- Bi2 Ga1 La1 in P6/mmm: PBEsol cell volume V (24 atoms) 686.2 Å³
- Bi2Al4O9 in Pbam: r2SCAN unit cell volume 358.2 Å³, number of formula units Z 2, volume per atom 11.94 Å³
- ordered ZnSe$_{0.5}$Te$_{0.5}$ in P3m1: revPBE volume of the conventional unit cell 108.8 Å³, number of atoms in the cell 4
- La1 Na1 O6 Zr2 in Fm-3m: PBEsol conventional cell volume 552.3 Å³, number of formula units Z 4, volume per atom 13.81 Å³
- Cr1 Ga16 Se16 Sr7 Te16 in P2: HSEsol unit-cell volume 1649 Å³, number of atoms in the cell 56, volume per atom 29.45 Å³
- Co3 Pd4 Sc3 Sn4 Zr1 in R3m: r2SCAN cell volume V (hexagonal axes) 794.2 Å³, number of atoms in the cell 45
- Mo2 Ta2 W3 in R-3m: EAM (force field) unit cell volume (hexagonal axes) 343.5 Å³, number of formula units Z 3
- Au1 Ba1 Pd2 in R-3m: PET-OMAD-S (machine-learned potential) volume of the conventional unit cell (hexagonal axes, 12 atoms) 288.1 Å³
- Ni in Fm-3m: PBEsol unit-cell volume (4 atoms) 41.49 Å³, volume per atom 10.37 Å³
- Ca1 Ga1 Ge1 in P6$_3$/mmc: PBEsol volume of the unit cell (12 atoms) 257.8 Å³, volume per atom 21.48 Å³
- B2 Fe1 Ir1 Y1 in I-4m2: LDA cell volume 125.8 Å³, number of formula units Z 2
- Ge1 Ta1 Ti1 in Fmmm: HSE06 unit cell volume (Z = 8) 392.7 Å³, volume per atom 16.36 Å³
- At2 Zn1 in P4$_2$/nmc: r2SCAN+rVV10 conventional cell volume 232.4 Å³, number of atoms in the cell 6
- P2 S6 Zn2 in C2/m: r2SCANh unit cell volume (20 atoms) 415.2 Å³
- Eu1 I4 Pb1 in C2/m: r2SCAN+rVV10 volume of the unit cell 515.5 Å³, number of atoms in the cell 12
- Ge3 Hf4 Si1 Ta4 in Amm2: HSE03 conventional cell volume 436.2 Å³, number of atoms in the cell 24